DFT results

DFT (r2SCAN) predicts that Sc4GeS3 in No. 139 has a modulus of elasticity in shear of 66.4 GPa, a Young's modulus of 162 GPa, a Poisson ratio of 0.22, a D_calc of 3.90 g/cm3, a bulk modulus (K) of 97.6 GPa and a universal anisotropy index A^U of 0.51. DFT (r2SCAN) predicts that ErPt4In in F-43m has a modulus of elasticity in shear of 60.4 GPa, a Young's modulus of 163 GPa, a Poisson ratio of 0.35, a D_calc of 16.3 g/cm3, a bulk modulus (K) of 183 GPa and a universal anisotropy index A^U of 0.59. DFT (r2SCAN) gives NiCaGeN in No. 129 a modulus of elasticity in shear of 54.6 GPa, a Young's modulus of 142 GPa, a Poisson ratio of 0.30, a D_calc of 5.23 g/cm3, a bulk modulus (K) of 115 GPa and a universal anisotropy index A^U of 0.35. r2SCAN+rVV10 predicts that CdHg2Se2S in No. 36 has a modulus of elasticity in shear of 13 GPa and a Young's modulus of 37 GPa. DFT (r2SCAN) predicts that MoGaAl4 in P6322 has a modulus of elasticity in shear of 102 GPa, a Young's modulus of 243 GPa, a Poisson ratio of 0.19, a D_calc of 5.00 g/cm3, a bulk modulus (K) of 131 GPa and a universal anisotropy index A^U of 0.04. DFT (r2SCAN) gives YFe8Al4 in I4/mmm a modulus of elasticity in shear of 64 GPa and a Young's modulus of 164 GPa. r2SCAN+U predicts that LiMnSO5H in No. 14 has a modulus of elasticity in shear of 28.4 GPa, a Young's modulus of 71.7 GPa, a Poisson ratio of 0.26, a D_calc of 3.04 g/cm3, a bulk modulus (K) of 44.8 GPa and a universal anisotropy index A^U of 0.86. r2SCAN+rVV10 gives InHoBa2Se5 in No. 36 a modulus of elasticity in shear of 23.4 GPa, a Young's modulus of 59.0 GPa, a Poisson ratio of 0.26, a D_calc of 5.93 g/cm3, a bulk modulus (K) of 40.1 GPa and a universal anisotropy index A^U of 0.48. DFT (r2SCAN) gives CoEr2Ge2 in No. 12 a modulus of elasticity in shear of 62.0 GPa, a Young's modulus of 153 GPa, a Poisson ratio of 0.24, a D_calc of 9.39 g/cm3, a bulk modulus (K) of 96.4 GPa and a universal anisotropy index A^U of 0.16. DFT (r2SCAN) predicts that InCd2AgS4 in No. 8 has a modulus of elasticity in shear of 16 GPa and a Young's modulus of 43 GPa. DFT (r2SCAN) predicts that AuNbZrHf in No. 99 has a modulus of elasticity in shear of 36.5 GPa, a Young's modulus of 101 GPa, a Poisson ratio of 0.38, a D_calc of 11.8 g/cm3, a bulk modulus (K) of 137 GPa and a universal anisotropy index A^U of 2.6. r2SCAN+U predicts that Nb3VP6O24 in No. 1 has a modulus of elasticity in shear of 41.7 GPa, a Young's modulus of 105 GPa, a Poisson ratio of 0.26, a D_calc of 3.11 g/cm3, a bulk modulus (K) of 66.6 GPa and a universal anisotropy index A^U of 1.6.